r²SCAN run on Cs2F6MnPd (space group Fm-3m) finished: ρ_calc = 5.52 g cm⁻³, energy relative to the most stable decomposition products = 140 meV per atom, atomization energy per atom = 3.98 eV per atom
r²SCAN run on Al3Na4O14Si3 (space group C2) finished: computed bandgap energy = 0.99 eV
BEEF-vdW run on K2NaSb (space group P6_3/mmc) finished: ρ_calc = 2.34 g cm⁻³
GGA-PBEsol run on hcp Tc (space group P63/mmc) finished: mean density of states in a window of roughly ±0.2 eV centred on EF = 1.023 states/eV per atom, mean carrier speed at the Fermi energy = 5.314 10⁵ m/s, intraband plasma frequency ωp (isotropic average) = 8.303 eV, unscreened plasma energy in the basal plane = 7.720 eV, Drude plasma energy ħω_p along the c axis = 9.360 eV, orientationally averaged ρλ figure of merit = 4.803 10⁻¹⁶ Ω m²